Compound, Space group, Case, Theory, Remark, Result
Cr₂Al, "I4/mmm, no. 139", at a temperature of 600 K, r2SCAN, "metallic, and in good metals electrons carry most of the heat; the lattice part leaves out scattering by electrons, so may be too high", lattice thermal conductivity 26 W/(m·K); lattice thermal conductivity without isotope scattering 28 W/(m·K); lattice thermal conductivity at a crystallite size of 100 nm 19 W/(m·K); lattice thermal diffusivity α_L 8.7 mm²/s; C_V 3.00 MJ/(m³ K); heat-capacity-weighted anharmonic linewidth-to-frequency ratio in percent 0.45
SiTe, "Cmc2₁, no. 36", at a temperature of 600 K, r2SCAN+rVV10, -, lattice thermal conductivity 4.3 W/(m·K); lattice thermal conductivity without isotope scattering 4.3 W/(m·K); lattice thermal conductivity at a crystallite size of 100 nm 3.4 W/(m·K); lattice thermal diffusivity α_L 3.0 mm²/s; C_V 1.40 MJ/(m³ K); heat-capacity-weighted anharmonic linewidth-to-frequency ratio in percent 1.8
CaCuP2O7, P21/c, at 600 K, r2SCAN, -, κ_L along a 1.4 W/(m·K); lattice contribution to the b-axis thermal conductivity 2.1 W/(m·K); LTC along the c-axis 1.8 W/(m·K)
CdSiN₂, "Pna2₁, no. 33", at a temperature of 300 K, r2SCAN, -, lattice thermal conductivity 27 W/(m·K); lattice thermal conductivity without isotope scattering 28 W/(m·K); lattice thermal conductivity at a crystallite size of 100 nm 7.5 W/(m·K); lattice thermal diffusivity α_L 11 mm²/s; C_V 2.32 MJ/(m³ K); heat-capacity-weighted anharmonic linewidth-to-frequency ratio in percent 0.85
SmBi₂O₄Cl, "P4/mmm, no. 123", at a temperature of 300 K, r2SCAN, -, κ_L along a 8.9 W/(m·K); lattice contribution to the b-axis thermal conductivity 8.9 W/(m·K); LTC along the c-axis 1.2 W/(m·K)
orthorhombic perovskite LaTmO₃, -, at a temperature of 300 K, r2SCAN, -, κ_L along a 2.8 W/(m·K); lattice contribution to the b-axis thermal conductivity 2.8 W/(m·K); LTC along the c-axis 2.8 W/(m·K)
Ba₃AlS₄Br, "Pnma, no. 62", at a temperature of 300 K, r2SCAN+rVV10, -, lattice thermal conductivity 0.87 W/(m·K); lattice thermal conductivity without isotope scattering 0.88 W/(m·K); lattice thermal conductivity at a crystallite size of 100 nm 0.71 W/(m·K); lattice thermal diffusivity α_L 0.63 mm²/s; C_V 1.37 MJ/(m³ K); heat-capacity-weighted anharmonic linewidth-to-frequency ratio in percent 3.5
Ba₃Fe₂WO₉, "P6₃mc, no. 186", at a temperature of 300 K, r2SCAN+U, -, κ_L along a 2.8 W/(m·K); lattice contribution to the b-axis thermal conductivity 2.8 W/(m·K); LTC along the c-axis 2.7 W/(m·K)